Compound & Symmetry & Functional & Result \\
\hline
IIrNaO$_{6}$ & #149 & r²SCAN & Ir spin moment magnitude (with SOC) 0.40 μB \\
BaPtNpO6 & P312 & r²SCAN & Np spin moment magnitude (with SOC) 0.97 μB; net μ$_{spin}$ (SOC) 0.94 μB per formula unit \\
FrGdS$_{2}$ & #166 & r2SCAN+rVV10 & Gd spin moment magnitude (with SOC) 6.94 μB \\
F$_{6}$MoPu & #12 & r2SCAN+U & Pu spin moment magnitude (with SOC) 4.35 μB; Mo spin moment magnitude (with SOC) 1.70 μB; net μ$_{spin}$ (SOC) 7.86 μB per formula unit \\
Ba2CeReO6 & C2/m & r2SCAN+U & Re spin moment magnitude (with SOC) 1.20 μB \\
Cs4SrNp3O12 & Im-3m & r²SCAN & Np spin moment magnitude (with SOC) 0.89 μB \\
Ca$_{2}$N$_{2}$Pt & #139 & r²SCAN & Pt spin moment magnitude (with SOC) 0.49 μB; N spin moment magnitude (with SOC) 0.37 μB \\
MnNi$_{9}$Ta$_{2}$ & #123 & r²SCAN & Mn spin moment magnitude (with SOC) 3.86 μB \\
FeO$_{6}$Sb$_{2}$ & #136 & r2SCAN+U & Fe spin moment magnitude (with SOC) 3.47 μB \\
Cl$_{6}$KPuTl$_{2}$ & #14 & r2SCAN+U & Pu spin moment magnitude (with SOC) 4.55 μB; net μ$_{spin}$ (SOC) 4.85 μB per formula unit \\
RbTl2WCl8 & P2/m & r2SCAN+U+rVV10 & W spin moment magnitude (with SOC) 0.68 μB \\
CoHf$_{2}$Rh & #123 & r²SCAN & Co spin moment magnitude (with SOC) 1.57 μB \\